First-principles data

Task: estimate the HSE12s+SOC result for Ti2TaAl3 (No. 10).
Answer: cell volume (Z = 1) 96.81 Å³

Task: estimate the r²SCAN result for Ir2In2Al (C2/m).
Answer: cell volume 177.5 Å³ and number of formula units Z 2

Q: What does r²SCAN give for tetragonal diiron boride (No. 140)?
A: The cell volume V (Z = 4) is 109.9 Å³.

Q: What does PET-OMAD-S (machine-learned potential) give for Mg3Y (No. 221)?
A: The volume of the unit cell is 99.90 Å³, the number of formula units Z is 1 and the volume per atom is 24.97 Å³.

Task: estimate the PET-OMAD-S (machine-learned potential) result for ordered Cd0.75Mg0.25Se0.25Te0.75 (No. 160).
Answer: volume of the unit cell (hexagonal axes, 24 atoms) 775.8 Å³ and volume per atom 32.33 Å³

Q: What does GGA-PBEsol give for BaBeSbH (No. 156)?
A: The volume of the conventional unit cell (4 atoms) is 81.71 Å³.

Task: estimate the GGA-PBEsol result for CdMg2S3 (No. 9).
Answer: cell volume (Z = 4) 557.4 Å³

Q: What does r²SCAN give for SrPdSb3 (No. 107)?
A: The unit cell volume (Z = 2) is 273.9 Å³.

Q: What does GGA-PBEsol give for pyrite-type magnesium peroxide?
A: The unit cell volume (Z = 4) is 113.1 Å³.

Q: What does LDA give for Mg2HfPb (P4/mmm)?
A: The unit-cell volume (4 atoms) is 82.66 Å³.

Q: What does LDA give for Hf3TiO8 (No. 47)?
A: The cell volume is 137.9 Å³ and the number of formula units Z is 1.

Task: estimate the r²SCAN result for HfNiBC (P4/nmm).
Answer: unit-cell volume (8 atoms) 83.28 Å³ and volume per atom 10.41 Å³

Task: estimate the r²SCAN result for Ba3Ta2CrO9 (No. 164).
Answer: conventional cell volume 199.3 Å³ and number of formula units Z 1

Q: What does GGA-PBE give for yttrium orthoaluminate (YAlO3) (No. 167)?
A: The conventional cell volume (hexagonal axes) is 312.0 Å³, the number of atoms in the cell is 30 and the volume per atom is 10.40 Å³.

Task: estimate the SevenNet-0+D3(BJ) (machine-learned potential) result for RbSn2Br5 (No. 140).
Answer: cell volume V (32 atoms) 1030 Å³

Task: estimate the RPBE result for wurtzite boron phosphide.
Answer: volume of the conventional unit cell (4 atoms) 47.94 Å³